Crystal  Symmetry  Method  Result
V8Ta  I4/mmm  PBEsol  volume of the unit cell 243.4 Å³; number of formula units Z 2
InGa2Y3N6  Amm2  PET-OMat-S (machine-learned potential)  volume of the unit cell 366.0 Å³; number of atoms in the cell 24